Computed values

GGA-PBEsol gives PbSnO2S (I4mm) a cell volume V (Z = 2) of 166.6 Å³.
PET-MAD-S 1.6+D3(BJ) (machine-learned potential) predicts that Ba2ZrSnO6 (Fm-3m, No. 225) has a cell volume V (Z = 4) of 574.0 Å³ and a volume per atom of 14.35 Å³.
PET-OMat-S (machine-learned potential) predicts that Nd2MnReSn2 (P-4m2, No. 115) has a cell volume V of 145.8 Å³ and a number of atoms in the cell of 6.
r2SCAN+SOC predicts that TiW6Ga (Amm2) has a cell volume V (Z = 2) of 252.7 Å³.
r²SCAN gives MgTa4Ir5 (P4/mmm) a cell volume V (Z = 1) of 157.1 Å³.
DFT-LDA predicts that MgAu2SiSe4 (I-42m, No. 121) has a cell volume V of 390.7 Å³, a number of atoms in the cell of 16 and a volume per atom of 24.42 Å³.
DFT-LDA gives In3Ga5Sb8 (I-4m2) a cell volume V of 960.9 Å³, a number of atoms in the cell of 32 and a volume per atom of 30.03 Å³.
r2SCAN+D3(BJ) predicts that ZrSi3S8 (C2/m, No. 12) has a cell volume V of 465.6 Å³, a number of formula units Z of 2 and a volume per atom of 19.40 Å³.
r2SCAN+rVV10 predicts that Pb3TeSe2 (P-3m1, No. 164) has a cell volume V (Z = 1) of 183.5 Å³.
PET-OMAD-S (machine-learned potential) gives cubic perovskite KSnI3 (Pm-3m, No. 221) a cell volume V (5 atoms) of 226.6 Å³.
rVV10 gives Fe2Ga2O5 (P-3m1, No. 164) a cell volume V of 102.7 Å³ and a number of formula units Z of 1.
r²SCAN gives AgNO3 (R-3c) a cell volume V (hexagonal axes) of 392.5 Å³ and a number of formula units Z of 6.
PET-OMat-S (machine-learned potential) gives Ga2AlP2As (Imm2) a cell volume V (12 atoms) of 261.1 Å³.
HSE gives AlAsO3 (R-3, No. 148) a cell volume V (hexagonal axes, 30 atoms) of 435.0 Å³.
r²SCAN predicts that Ga2InAsSb2 (Imm2, No. 44) has a cell volume V (12 atoms) of 345.1 Å³.
HSE gives ZrAuAg2 (I4/mmm, No. 139) a cell volume V (8 atoms) of 146.4 Å³ and a volume per atom of 18.30 Å³.
GGA-PBEsol predicts that PbSi6CGe6 (Cm, No. 8) has a cell volume V (28 atoms) of 565.7 Å³ and a volume per atom of 20.20 Å³.
SevenNet-0 (machine-learned potential) predicts that Ga5As3Sb2 (Imm2, No. 44) has a cell volume V of 520.9 Å³ and a number of atoms in the cell of 20.
r2SCAN+U+rVV10 predicts that Ni2SnO5 (C2/c, No. 15) has a cell volume V (Z = 20) of 1619 Å³ and a volume per atom of 10.12 Å³.
GGA-PBEsol predicts that HfZrSnC (P-3m1, No. 164) has a cell volume V (Z = 2) of 138.1 Å³ and a volume per atom of 17.26 Å³.
r²SCAN predicts that VNi5Zn2 (I4/mmm, No. 139) has a cell volume V (16 atoms) of 179.5 Å³.
optB88-vdW gives Ge2SbAsTe5 (P3m1) a cell volume V of 273.2 Å³ and a number of atoms in the cell of 9.
MS0 predicts that kesterite Cu2ZnGeS4 (I-4) has a cell volume V (16 atoms) of 296.8 Å³.
GGA-PBEsol predicts that Sr2Cu3Al6 (P-62m, No. 189) has a cell volume V (11 atoms) of 214.4 Å³.